Calculated properties

At the r2SCAN meta-GGA level, La3Ni7Ru2 (space group R-3m, No. 166) (remark: metallic, and in good metals electrons carry most of the heat) shows a speed of longitudinal sound waves of 4.54 km/s, a vt of 2.18 km/s, a mean sound velocity vm of 2.46 km/s, a ΘD of 293 K and an amorphous limit of the lattice thermal conductivity of 0.80 W/(m K).

According to r2SCAN meta-GGA, HfTiNiRh (space group F-43m, No. 216) (remark: metallic, and in good metals electrons carry most of the heat) has a speed of longitudinal sound waves of 4.35 km/s and an amorphous limit of the lattice thermal conductivity of 0.64 W/(m K).

At the r2SCAN meta-GGA level, W5Sb4 (space group I4/m, No. 87) (remark: metallic, and in good metals electrons carry most of the heat) shows a speed of longitudinal sound waves of 3.15 km/s, a vt of 1.85 km/s, a mean sound velocity vm of 2.05 km/s, a ΘD of 225 K and an amorphous limit of the lattice thermal conductivity of 0.52 W/(m K).